{"compound": "CaSc2O4", "space_group": "Cmcm", "system": "at 300 K", "method": "r2SCAN meta-GGA", "frequency below which heat is carried in 100 nm grains (50%) [cm-1]": 149, "frequency below which heat is carried in 100 nm grains (90%) [cm-1]": 315}
{"compound": "Ba2CuScO4", "space_group": "P4/mmm, tetragonal", "system": "evaluated at temperature T = 300 K", "method": "r2SCAN meta-GGA", "frequency below which heat is carried in 100 nm grains (50%) [cm-1]": 109, "frequency below which heat is carried in 100 nm grains (90%) [cm-1]": 356}
{"compound": "CrW3S8", "space_group": "P-6m2, hexagonal", "system": "evaluated at temperature T = 300 K", "method": "r2SCAN+rVV10", "frequency below which heat is carried in 100 nm grains (50%) [cm-1]": 113, "frequency below which heat is carried in 100 nm grains (90%) [cm-1]": 161}
{"compound": "demicheleite-(I) (BiSI)", "system": "evaluated at temperature T = 600 K", "method": "r2SCAN+rVV10", "frequency below which heat is carried in 100 nm grains (50%) [cm-1]": 35, "frequency below which heat is carried in 100 nm grains (90%) [cm-1]": 102}
{"compound": "Sr7Hf(BO3)6", "space_group": "R-3", "system": "at 300 K", "method": "r2SCAN meta-GGA", "frequency below which heat is carried in 100 nm grains (50%) [cm-1]": 45, "frequency below which heat is carried in 100 nm grains (90%) [cm-1]": 174}
{"compound": "Pd2GeO6", "space_group": "C2/m", "system": "at 600 K", "method": "r2SCAN+rVV10", "frequency below which heat is carried in 100 nm grains (50%) [cm-1]": 130, "frequency below which heat is carried in 100 nm grains (90%) [cm-1]": 261}
{"compound": "Sm2US5", "space_group": "Pnma, orthorhombic", "system": "evaluated at temperature T = 300 K", "method": "r2SCAN meta-GGA", "frequency below which heat is carried in 100 nm grains (50%) [cm-1]": 46, "frequency below which heat is carried in 100 nm grains (90%) [cm-1]": 122}
{"compound": "AlSiP3", "space_group": "Pnma, orthorhombic", "system": "evaluated at temperature T = 600 K", "method": "r2SCAN meta-GGA", "frequency below which heat is carried in 100 nm grains (50%) [cm-1]": 113, "frequency below which heat is carried in 100 nm grains (90%) [cm-1]": 239}
{"compound": "Ba2La4CuPtO10", "space_group": "Cmmm, orthorhombic", "system": "evaluated at temperature T = 300 K", "method": "r2SCAN meta-GGA", "frequency below which heat is carried in 100 nm grains (50%) [cm-1]": 78, "frequency below which heat is carried in 100 nm grains (90%) [cm-1]": 362}
{"compound": "In2Ga3As3S3", "space_group": "Pmm2", "system": "at 300 K", "method": "r2SCAN+rVV10", "frequency below which heat is carried in 100 nm grains (50%) [cm-1]": 60, "frequency below which heat is carried in 100 nm grains (90%) [cm-1]": 141}
{"compound": "K6CuSi2O8", "space_group": "P-1, triclinic", "system": "evaluated at temperature T = 300 K", "method": "r2SCAN meta-GGA", "frequency below which heat is carried in 100 nm grains (50%) [cm-1]": 56, "frequency below which heat is carried in 100 nm grains (90%) [cm-1]": 237}
{"compound": "Ba2CuO2Se", "space_group": "P4/mmm, tetragonal", "system": "evaluated at temperature T = 600 K", "method": "r2SCAN meta-GGA", "frequency below which heat is carried in 100 nm grains (50%) [cm-1]": 77, "frequency below which heat is carried in 100 nm grains (90%) [cm-1]": 248}